Computed values

| Crystal | Symmetry | Theory | Result | lab value |
|---|---|---|---|---|
| Y2AgSn | Fm-3m | DFT (r2SCAN) | wavenumber of the lowest-lying optical phonon at the Brillouin zone centre (negative if imaginary) 72.53 1/cm; average linear thermal expansion coefficient at 300 K 13.20 ×10⁻⁶ K⁻¹; Grüneisen constant γ at 300 K 1.721; isobaric heat capacity at 300 K 101.72 J/(mol K); S_298.15 186.60 J/(mol K) | - |
| beta-AsBiO₄ | - | PET-OMAD-S (machine-learned potential) | wavenumber of the lowest-lying optical phonon at the Brillouin zone centre (negative if imaginary) 80.16 1/cm; average linear thermal expansion coefficient at 300 K 9.682 ×10⁻⁶ K⁻¹; Grüneisen constant γ at 300 K 1.505; isobaric heat capacity at 300 K 117.48 J/(mol K); S_298.15 134.58 J/(mol K) | AsBiO4 (phase not stated): heat capacity 121.12 J/(mol K) (298.15 K), standard entropy 168.07 J/(mol K) (298.15 K) |
| intermetallic Mo₃Ag | Cmmm, orthorhombic | DFT (PBEsol) | wavenumber of the lowest-lying optical phonon at the Brillouin zone centre (negative if imaginary) 27.12 1/cm; average linear thermal expansion coefficient at 300 K 7.947 ×10⁻⁶ K⁻¹; Grüneisen constant γ at 300 K 2.078; isobaric heat capacity at 300 K 97.60 J/(mol K); S_298.15 134.52 J/(mol K) | - |
| ordered Hf₀.₅Ti₀.₅B₂ | P6/mmm, hexagonal | DFT (r2SCAN) | wavenumber of the lowest-lying optical phonon at the Brillouin zone centre (negative if imaginary) 224.1 1/cm; average linear thermal expansion coefficient at 300 K 4.837 ×10⁻⁶ K⁻¹; linear thermal expansion coefficient perpendicular to the c axis at 300 K 3.903 ×10⁻⁶ K⁻¹; linear thermal expansion coefficient parallel to the c axis at 300 K 6.705 ×10⁻⁶ K⁻¹; Grüneisen constant γ at 300 K 1.352; isobaric heat capacity at 300 K 46.32 J/(mol K) | - |
| AlBiInP | P4̄m2, tetragonal | PET-OMAD-S (machine-learned potential) | wavenumber of the lowest-lying optical phonon at the Brillouin zone centre (negative if imaginary) 31.80 1/cm; average linear thermal expansion coefficient at 300 K 4.337 ×10⁻⁶ K⁻¹; Grüneisen constant γ at 300 K 0.497; isobaric heat capacity at 300 K 92.36 J/(mol K); S_298.15 147.24 J/(mol K) | - |
| Ta3Ru | P4/mmm | PET-OMAD-S (machine-learned potential) | wavenumber of the lowest-lying optical phonon at the Brillouin zone centre (negative if imaginary) 105.9 1/cm; average linear thermal expansion coefficient at 300 K 6.526 ×10⁻⁶ K⁻¹; Grüneisen constant γ at 300 K 1.753; isobaric heat capacity at 300 K 96.80 J/(mol K); S_298.15 144.16 J/(mol K) | - |
| yttrium zirconium nitride (Y₂ZrN₃) | I4/mmm, tetragonal | DFT (PBEsol) | wavenumber of the lowest-lying optical phonon at the Brillouin zone centre (negative if imaginary) 166.7 1/cm; average linear thermal expansion coefficient at 300 K 7.372 ×10⁻⁶ K⁻¹; Grüneisen constant γ at 300 K 1.716; isobaric heat capacity at 300 K 124.08 J/(mol K); S_298.15 120.90 J/(mol K) | - |
| intermetallic Pd₂AuIn | P4/mmm, tetragonal | DFT (PBEsol) | wavenumber of the lowest-lying optical phonon at the Brillouin zone centre (negative if imaginary) 100.7 1/cm; average linear thermal expansion coefficient at 300 K 12.59 ×10⁻⁶ K⁻¹; Grüneisen constant γ at 300 K 2.544; isobaric heat capacity at 300 K 100.00 J/(mol K); S_298.15 160.80 J/(mol K) | - |